Computed values

Within r²SCAN with HSE06 band edges, the V_{O} defect in BaNb2O4 (space group #57) (4d site at (0.48, 0.65, 0.25)) is found to have an emission width at 300 K (hole capture at charge -1) of 0.26 eV.
Within r²SCAN with HSE06 band edges, the B_{Zr} defect in monoclinic ZrO2 is found to have an emission width at 300 K (electron capture at charge 0) of 0.72 eV.
Within r²SCAN with HSE06 band edges, the Ni_{Lu} defect in NaLuS2 (space group #166) is found to have an emission width at 300 K (electron capture at charge 0) of 0.49 eV.
Within HSE06 hybrid DFT, the Cl_{O} defect in Li3NbO4 (space group #217) (on the 24g position, fractional coordinates 0.12, 0.12, 0.64) is found to have an emission width at 300 K (hole capture at charge 0) of 0.74 eV.
Within r²SCAN with HSE06 band edges, the Sc_{Be} defect in BeCN2 (space group #122) is found to have an emission width at 300 K (hole capture at charge -1) of 0.87 eV.
Within r²SCAN with HSE06 band edges, the Cu_{i} defect in InF3 (space group #167) (remark: further charges may be stable) is found to have an emission width at 300 K (hole capture at charge +1) of 0.79 eV.
Within r²SCAN with HSE06 band edges, the F_{O} defect in KS2O3 (space group #9) (4a site at (0.12, 0.06, 0.44)) is found to have an emission width at 300 K (hole capture at charge -1) of 0.66 eV.
Within r²SCAN with HSE06 band edges, the Mg_{In} defect in InGa7O12 (space group #2) (remark: further charges may be stable) is found to have an emission width at 300 K (electron capture at charge 0) of 0.66 eV.
Within r²SCAN with HSE06 band edges, a vanadium substitutional on Ge in Ag2GeS3 (space group #36) is found to have an emission width at 300 K (electron capture at charge +1) of 0.26 eV.
Within r²SCAN with HSE06 band edges, the V_{Ga} defect in BiGaIr2S6 (space group #11) (remark: further charges may be stable) is found to have an emission width at 300 K (hole capture at charge -2) of 0.24 eV.
The P_{S} defect in AsS2 (space group #4) (2a site at (0.4, 0.82, 0.25)) was studied in r²SCAN+rVV10 with HSE06 band edges (remark: further charges may be stable), where its emission width at 300 K (electron capture at charge 0) equals 0.43 eV.
Ca vacancy in Ca4P6O19 (space group P-1) (site 2i at 0.19 0.01 0.63) was studied in r²SCAN with HSE06 band edges (remark: further charges may be stable), where its emission width at 300 K (electron capture at charge -1) equals 0.97 eV.
The Ca_{Dy} defect in Na3DyCl6 (space group #14) was studied in r²SCAN+rVV10 with HSE06 band edges (remark: further charges may be stable), where its emission width at 300 K (electron capture at charge 0) equals 0.80 eV.
The Na_{Ca} defect in LiCaYBr6 (space group #163) was studied in r²SCAN+rVV10 with HSE06 band edges (remark: further charges may be stable), where its emission width at 300 K (electron capture at charge 0) equals 0.60 eV.
Within r²SCAN with HSE06 band edges, Si on As's site in zircon-type YAsO4 (space group I41/amd) (remark: further charges may be stable) is found to have an emission width at 300 K (electron capture at charge 0) of 0.73 eV.
The S_{O} defect in BaTe2O6 (space group #63) (4c site (0, 0.73, 0.25)) was studied in r²SCAN with HSE06 band edges (remark: further charges may be stable), where its emission width at 300 K (electron capture at charge +1) equals 0.52 eV.